r²SCAN+U predicts that KMn2O9HP2 [P21/m] has a slope of E_g versus pressure of 20.8 meV/GPa, a computed volumetric deformation potential of the energy gap of -1.68 eV, a computed volume deformation potential of the minimum direct band gap of -2.10 eV, a d ln μ/d ln V of the magnetic moment μ of 0.20 and a bulk modulus of 80.7 GPa.

r²SCAN+rVV10 gives C9H12O5 [P-1] a slope of E_g versus pressure of -67.2 meV/GPa, a computed volumetric deformation potential of the energy gap of 0.96 eV, a computed volume deformation potential of the minimum direct band gap of 0.98 eV and a bulk modulus of 14.2 GPa.

r²SCAN+rVV10 gives C32H36N2 [P-1] a slope of E_g versus pressure of -68.8 meV/GPa, a computed volumetric deformation potential of the energy gap of 0.74 eV, a computed volume deformation potential of the minimum direct band gap of 0.02 eV and a bulk modulus of 10.8 GPa.

r2SCAN predicts that CuAuS [Cmcm] has a slope of E_g versus pressure of -5.4 meV/GPa, a computed volumetric deformation potential of the energy gap of 0.37 eV, a computed volume deformation potential of the minimum direct band gap of 0.12 eV and a bulk modulus of 67.5 GPa.

r2SCAN predicts that LiNdP4N8 [Pnma] (remark: 4f levels left out) has a slope of E_g versus pressure of 22.8 meV/GPa, a computed volumetric deformation potential of the energy gap of -3.72 eV, a computed volume deformation potential of the minimum direct band gap of -3.07 eV and a bulk modulus of 163 GPa.

r2SCAN gives MgIn2S4 [Fd-3m] a slope of E_g versus pressure of 3.7 meV/GPa, a computed volumetric deformation potential of the energy gap of -0.27 eV, a computed volume deformation potential of the minimum direct band gap of -0.27 eV and a bulk modulus of 72.5 GPa.

r2SCAN gives ScSrPO [Pmc21] a slope of E_g versus pressure of -32.2 meV/GPa, a computed volumetric deformation potential of the energy gap of 1.74 eV, a computed volume deformation potential of the minimum direct band gap of 3.41 eV and a bulk modulus of 53.9 GPa.

r2SCAN predicts that Bi2Sr2O2S3 [C2/m] has a slope of E_g versus pressure of -33.3 meV/GPa, a computed volumetric deformation potential of the energy gap of 1.57 eV, a computed volume deformation potential of the minimum direct band gap of 0.32 eV and a bulk modulus of 47.0 GPa.

r²SCAN+U gives K2Co3(SO4)3(OH)2·2H2O [Cmc21] a slope of E_g versus pressure of -18.5 meV/GPa, a computed volumetric deformation potential of the energy gap of 0.87 eV, a computed volume deformation potential of the minimum direct band gap of 0.90 eV, a d ln μ/d ln V of the magnetic moment μ of 0.01 and a bulk modulus of 46.9 GPa.

r²SCAN+rVV10 predicts that C11H21NO4 [P21] has a slope of E_g versus pressure of 183 meV/GPa, a computed volumetric deformation potential of the energy gap of -2.33 eV, a computed volume deformation potential of the minimum direct band gap of -2.43 eV and a bulk modulus of 12.7 GPa.

r²SCAN+rVV10 predicts that PbF4 [I4/mmm] has a slope of E_g versus pressure of -5.3 meV/GPa, a computed volumetric deformation potential of the energy gap of 0.19 eV, a computed volume deformation potential of the minimum direct band gap of 0.97 eV and a bulk modulus of 34.8 GPa.

r2SCAN gives FeSrOS [P21/m] a slope of E_g versus pressure of 13.0 meV/GPa, a computed volumetric deformation potential of the energy gap of -0.93 eV, a computed volume deformation potential of the minimum direct band gap of -0.81 eV, a d ln μ/d ln V of the magnetic moment μ of 0.07 and a bulk modulus of 71.7 GPa.